{"formula": "Cu3Ca2", "sg": "Cmce", "xc": "DFT-r2SCAN", "Re εr at 633 nm wavelength": -10, "dielectric loss factor ε″ at 633 nm wavelength": 8.5}
{"formula": "YScAl4", "sg": "F-43m", "xc": "DFT-r2SCAN", "Re εr at 633 nm wavelength": 1.8, "dielectric loss factor ε″ at 633 nm wavelength": 39}